LaY0.75Pd0.25O3 in Pnma, random alloy | r2SCAN | average magnitude of the local Pd spin moment (atomic spheres): 0.28 μB
CaC6 in P63/mmc, neutral C vacancy, 42-atom cell | HISS | electronic density of states near the Fermi level (within about 0.4 eV): 0.160 states/eV per atom
NiUCl6 in C2/m | r2SCAN+U+rVV10 | Ni spin moment magnitude (with SOC): 1.67 μB | U spin moment magnitude (with SOC): 1.72 μB | total m_s (with SOC): 0.11 μB per formula unit
Ti2MoNi in Fm-3m | PBEsol | C44: 76.86 GPa | Poisson's ratio (Voigt–Reuss–Hill average): 0.301 | longitudinal wave speed c_L in a polycrystal: 6.315 km s⁻¹ | transverse wave speed c_T in a polycrystalline solid: 3.369 km s⁻¹ | Debye temperature Θ_D from the average sound velocity: 464.3 K
K2SiCl6 in Fm-3m | HSE06 | V/N: 26.0 Å3/atom
SeO2 in Fdd2 | PBEsol (remark: doubtful: two programs disagree under PBEsol) | minimum optical phonon frequency ω_min at the Γ point (imaginary modes negative): 23.62 cm-1
Pd4PtBi in C2/m | r2SCAN | single-crystal elastic constant C44: 35.7 GPa | single-crystal elastic constant C55: 28.9 GPa | single-crystal elastic constant C66: 39.1 GPa | single-crystal elastic constant C15: 15.0 GPa | single-crystal elastic constant C25: -19.1 GPa | single-crystal elastic constant C35: 1.8 GPa
Zr6CuTe2 in P-62m | r2SCAN | shear modulus G: 61.0 GPa | Young's modulus of elasticity: 156 GPa | Poisson ratio: 0.28 | ρ: 7.43 g cm⁻³ | bulk modulus: 118 GPa | universal anisotropy index A^U: 0.05
ScIn2YN4 in C2/m | PET-OMat-S (machine-learned potential) | Hill-averaged shear modulus G_H: 82.38 GPa | E_VRH: 210.9 GPa | Poisson's ratio (Voigt–Reuss–Hill average): 0.280 | longitudinal wave speed c_L in a polycrystal: 6.363 km s⁻¹ | transverse wave speed c_T in a polycrystalline solid: 3.518 km s⁻¹ | Debye temperature Θ_D from the average sound velocity: 495.2 K
Ta2NbPd8 in C2/m | r2SCAN | product of resistivity and electron mean free path along the least favourable axis: 35.9 ×10⁻¹⁶ Ω m²
C4H5DyN2O7S in P2_1/c | r2SCAN+rVV10 | shear modulus G: 20.9 GPa | Young's modulus of elasticity: 54.0 GPa | Poisson ratio: 0.29 | ρ: 3.18 g cm⁻³ | bulk modulus: 41.5 GPa | universal anisotropy index A^U: 2.4
BaPt2SnAs in P2_1/m | r2SCAN | N_5d(E_F) of Ba in states/(eV·Ba atom): 0.32 | N_5d(E_F) of Pt in states/(eV·Pt atom): 0.27 | N_5s(E_F) of Sn in states/(eV·Sn atom): 0.045 | N_5p(E_F) of Sn in states/(eV·Sn atom): 0.54 | N_4s(E_F) of As in states/(eV·As atom): 0.053 | N_4p(E_F) of As in states/(eV·As atom): 0.30
CrMo2Pt6Zn3 in Cmmm | r2SCAN (remark: not the ground state) | net spin moment: 0.28 Bohr magnetons per atom
Sr2PtI in P2_1/m | PBEsol | ΔH_f: -1.16 eV per atom
ZnAl2HfN4 in I-42m | LDA | Debye temperature Θ_D from the average sound velocity: 501.5 K
BaNiC2 in Amm2, positive charge carriers (holes) | HSE06 + spin-orbit coupling | max. power factor/τ (T = 300 K): 7.4 ×10¹⁰ W/(m K² s) | max. power factor/τ (T = 600 K): 25 ×10¹⁰ W/(m K² s) | max. power factor/τ (T = 900 K): 47 ×10¹⁰ W/(m K² s)
Ti3NiPd2Ge3 in Amm2 | r2SCAN (remark: without LO-TO splitting) | ω_max(Γ): 282 cm-1
ScBi3O6 in P2_1/c, (010) slab, 6.2 Å thick | HSE06 | surface ionization potential (IP): 6.13 eV
alpha-quartz SiO2 in P3_221, Zn interstitial | r2SCAN with HSE06 band edges (remark: further charges may be stable) | unpaired-electron count n_unp at a net charge of +2: 0.00 | unpaired-electron count n_unp at a net charge of +1: 1 | unpaired-electron count n_unp at a net charge of 0: 0.00
In2TiTa2Se6 in C2/m | r2SCAN+rVV10 | real permittivity ε′ at 633 nm: 4.0 | imaginary part of the relative permittivity at 633 nm: 11
Cd2Sn3O8 in C2/m | r2SCAN | shear modulus G: 36 GPa | Young's modulus of elasticity: 98 GPa
oP10-FeB4 | r2SCAN | single-crystal elastic constant C11: 426 GPa | single-crystal elastic constant C12: 144 GPa | single-crystal elastic constant C13: 158 GPa | single-crystal elastic constant C22: 834 GPa | single-crystal elastic constant C23: 141 GPa | single-crystal elastic constant C33: 486 GPa
Cs2TeO2F4 in I4/mmm, at 4 GPa | PBEsol | calculated minimum direct band gap: 3.205 eV
KZnF3(100)/KMgF3(100) heterojunction | r2SCAN+rVV10 with HSE06 band edges | valence band offset of the film with respect to the substrate: 1.34 eV | conduction band offset of the film with respect to the substrate: -2.08 eV